{"compound": "Ti3MnAl3Ge2", "space_group": "#189", "method": "DFT-r2SCAN", "magnetic moment [Bohr magnetons per atom]": 0.00}
{"compound": "TlGe3SbTe5", "space_group": "Cm", "method": "r2SCAN+rVV10", "magnetic moment [Bohr magnetons per atom]": 0.00}
{"compound": "CaCuIn2", "space_group": "#63", "method": "DFT-PBEsol", "magnetic moment [Bohr magnetons per atom]": 0.00}
{"compound": "NaCdBi", "space_group": "#216", "method": "r2SCAN+rVV10", "magnetic moment [Bohr magnetons per atom]": 0.00}